First-principles data

| Compound | System | Method | Remark | Result |
|---|---|---|---|---|
| melt-quenched amorphous Hf0.3333O0.6667 | nitrogen incorporated on the oxygen site (NO), mean over sites | DFT-HSE06 | this method failed its lab check; a learned potential made the glass | defect U_eff, charge state 0 -0.25 eV |
| melt-quenched amorphous Al0.4O0.6 | sulfur incorporated on the oxygen site (SO), mean over sites | DFT-HSE06 | this method failed its lab check; a learned potential made the glass | defect U_eff, charge state +1 -0.65 eV |